When N substituting for As in tetragonal Ta4Co5As5 (I-4, No. 82) (8g position, fractional coordinates 0.09, 0.21, 0.75, growth environment where the defect forms most readily) is calculated with r2SCAN with HSE06 band edges, the formation energy at the VBM for charge state +3 is 3.08 eV, the formation energy at the VBM for charge state +1 is 4.52 eV, the formation energy at the VBM for charge state 0 is 5.29 eV, the formation energy at the VBM for charge state -1 is 6.61 eV, the formation energy at the VBM for charge state -2 is 7.86 eV and the formation energy at the VBM for charge state -3 is 9.87 eV.

We ran r2SCAN on tetragonal CuMnS2 (P-4m2, No. 115) and found that its total magnetic moment per atom is 1.00 μB/atom.

We ran r2SCAN on Ti4Ta2Nb5 (P-1) and found that its ΔE_f is 0.04 eV/atom.

We ran r2SCAN on orthorhombic YRh3Ge2 (Imma, No. 74) and found that its compression modulus is 168 GPa.

We ran r2SCAN+rVV10 on tetragonal Hg3BeTe4 (I-42m, No. 121) and found that its bulk-to-shear modulus ratio is 2.66, its speed of sound (longitudinal) is 3.08 km/s, its shear-wave speed c_s is 1.54 km/s, its Debye sound velocity v_D is 1.73 km/s, its θ_D is 164 K and its lower limit of lattice thermal conductivity is 0.35 W/mK.

We ran r2SCAN on the orthorhombic Nd7VO4Se8 (120) surface (Pbam, No. 55) (remark: perhaps lowered by a distortion) and found that its surface energy per unit area is 0.72 J m⁻².

We ran PBEsol+DMFT at 600 K with a fixed double counting on trigonal InVMo2Se6 (P3m1, No. 156) (double counting: fixed, bands: pbesol, kelvin: 600) and found that its magnetic-ion share of the DMFT DOS at the gap edge where that share is smaller (0 if gapless or if a wide band sets the gap) is 0.00 %.

We ran r2SCAN+SOC on tetragonal KNa2NiO2 (I4/mmm, No. 139) and found that its magnetic anisotropy constant K is 0.24 MJ/m³ and its E_MAE is 0.14 meV per magnetic atom.

Measurements on K2NaGaF6 (Fm-3m) find a bulk modulus of 51.3 GPa. We ran r2SCAN on elpasolite-type K2NaGaF6 (Fm-3m) and found that its compression modulus is 53 GPa.

We ran r2SCAN on hexagonal LaRhAs (P63/mmc, No. 194) and found that its R at λ = 450 nm is 46 %, its R at λ = 550 nm is 36 %, its R at λ = 633 nm is 48 % and its R at λ = 650 nm is 49 %.

We ran r2SCAN on orthorhombic HfTiMn2FeSi (Cmc21, No. 36) and found that its density is 8.23 g/cm3, its energy above the convex hull of competing phases is 42 meV atom⁻¹, its E_coh per atom is 4.89 eV/atom and its electronic density of states at the Fermi level N(E_F) is 0.86 per eV per atom.

When Te substituting for Sb in monoclinic LaSbS2Br2 (P21/c, No. 14) (4e (0.23, 0.05, 0.96)) is calculated with r2SCAN+rVV10 with HSE06 band edges, the (0/+) level relative to the valence band maximum is 1.53 eV, the (0/+) level's depth below the conduction band minimum is 1.46 eV, the (−/0) level relative to the valence band maximum is 1.75 eV and the (−/0) level's depth below the conduction band minimum is 1.24 eV.

We ran r2SCAN on monoclinic Y4Fe2InGe4 (C2/m, No. 12) and found that its iron electric field gradient (V_zz) is 1.71 ×10²¹ V/m², its quadrupole asymmetry parameter for iron is 0.92, its indium electric field gradient (V_zz) is -8.83 ×10²¹ V/m², its quadrupole asymmetry parameter for indium is 0.70, its In quadrupolar coupling magnitude is 165 MHz and its highest nuclear quadrupole resonance frequency of indium is 26.3 MHz.

When YZr2Ni (P4mm) is calculated with MACE-MPA-0 (machine-learned potential), the lowest Γ-point phonon frequency excluding acoustic modes (imaginary reported as negative) is 78.43 cm⁻¹.

We ran r2SCAN and r2SCAN+rVV10 on monoclinic InSbSe (Cm, No. 8) and found that its wavenumber of the highest-lying longitudinal polar phonon is 215 cm⁻¹.

We ran HSE06 on the n = 3 Ruddlesden-Popper Ca4Ti3O10 (001) surface (top layer O, then Ca, from the bulk band edges) and found that its surface EA is 1.22 eV.

When hexagonal Nb2PtAl3 (P63/mmc, No. 194) is calculated with r2SCAN, the absorptive part ε_2 of the interband dielectric function averaged from 800 to 2500 nm is 43.

Experiment gives Cu2V2O7 (Fdd2) a density of 3.969 g/cm³ (α, single crystal, measured density). When alpha-copper(II) pyrovanadate is calculated with r2SCAN+U, the density is 4.01 g/cm3 and the energy above the convex hull of competing phases is 8 meV atom⁻¹.

We ran r2SCAN+rVV10 with HSE06 band edges on a Mg vacancy defect in orthorhombic Ba2MgAs2 (Cmc21, No. 36) (growth conditions most conducive to defect formation) and found that its formation energy at the VBM for charge state -1 is 2.41 eV and its formation energy at the VBM for charge state -2 is 2.66 eV.

We ran r2SCAN on orthorhombic Ni3Rh2Pt3 (Immm, No. 71) and found that its Ni 3d PDOS at E_F (states/eV/Ni atom) is 1.06, its Rh 4d PDOS at E_F (states/eV/Rh atom) is 0.84 and its Pt 5d PDOS at E_F (states/eV/Pt atom) is 0.48.

We ran r2SCAN on orthorhombic bismuth indate (BiInO3) (Pna21, No. 33) and found that its maximum e_33 over all directions is 2.87 C m⁻², its largest longitudinal piezoelectric charge coefficient is 38.2 pC/N, its maximum piezoelectric strain constant in shear is 40.5 pC/N, its absolute value of the hydrostatic piezoelectric charge coefficient is 22.7 pC/N, its longitudinal g_max is 145 mV m/N and its max. thickness-mode k² is 31.5 %.

We ran a dielectric-dependent hybrid+SOC on the BaZr0.5Sn0.5O3/Sr0.5Pb0.5SnO3 interface on a (001) BaSnO3 substrate (remark: this method failed a lab check: barrier for electrons) and found that its electron barrier from BaZr0.5Sn0.5O3 into Sr0.5Pb0.5SnO3 is -2.704 eV.

When tetragonal Sr2Ir4InSb3 (P-4m2, No. 115) is calculated with r2SCAN, the average Bader volume per Sr atom is 18.1 Å³, the average Bader volume per Ir atom is 25.0 Å³, the average Bader volume per In atom is 18.0 Å³ and the average Bader volume per Sb atom is 21.6 Å³.

We ran r2SCAN with HSE06 band edges on C substituting for O in cubic indium sesquioxide and found that its unpaired electron number in the q = +4 state is 0.00, its unpaired electron number in the q = +2 state is 2 and its unpaired electron number in the q = +1 state is 1.

We ran r2SCAN shifted to the HSE06 gap on K2Mg(SeO3)2 (R-3m) and found that its photon energy hν at the 1 per micron onset of direct absorption is 6.10 eV, its calculated E_onset − E_g is 0.02 eV, its photon energy hν at the 10 per micron onset of direct absorption is 6.12 eV, its linear absorption coefficient (direct transitions, 589 nm) is 0.00 per μm and its limiting efficiency of a 0.5-micrometre-thick solar cell based on the direct absorption spectrum is 0.0 %.

We ran r2SCAN+rVV10 with HSE06 band edges on Si substituting for Ga in tetragonal Ga2AlSb3 (I-4m2, No. 119) (growth conditions most conducive to defect formation) and found that its ΔH_f (E_F = E_VBM + E_g/2) is 0.88 eV.

When electrons in B20 PtAl (P213) is calculated with r2SCAN+SOC (remark: The undoped crystal's own electrons and holes change the coefficient by 10 μV/K or more up to 10²¹ per cm³ at 300 K, up to 10²¹ at 600 K and up to 10²¹ at 900 K, and the second set's often at heavier doping and lower temperature too. Those values, of which some even have their sign reversed, hang on the overlap, and on giving electrons and holes the same relaxation time. HSE06 gives these bands no gap), the thermoelectric power at 300 K and a carrier density of 1e+18 cm⁻³ is 20 μV/K, the thermoelectric power at 300 K and a carrier density of 1e+19 cm⁻³ is 20 μV/K, the thermoelectric power at 300 K and a carrier density of 1e+20 cm⁻³ is 19 μV/K and the thermoelectric power at 300 K and a carrier density of 1e+21 cm⁻³ is 2 μV/K.

We ran HSE06 on cubic Mg6Bi2N (Fm-3m, No. 225) and found that its lowest Γ-point phonon frequency excluding acoustic modes (imaginary reported as negative) is 69.17 cm⁻¹.

When tetragonal VCuAu2 (I-4m2, No. 119) is calculated with r2SCAN (remark: not the ground state; without LO-TO splitting), the highest optical phonon frequency at Γ is 194 cm⁻¹.

We ran PET-OMAD-S (machine-learned potential) on HfSeH2 (Pmn21) and found that its atomic volume is 11.5 A^3/atom.

When Hf4O (Pm-3m) is calculated with HSE06, the D(E) averaged from about 0.2 eV below to about 0.2 eV above E_F is 0.440 states/eV per atom.

We ran r2SCAN+rVV10 shifted to the HSE06 gap on orthorhombic RbHgNpTe3 (Cmcm, No. 63) and found that its refractive index for 589 nm light polarised parallel to the a-axis is 3.60, its refractive index n_b at 589 nm is 2.82 and its RI at 589 nm (along c) is 3.22.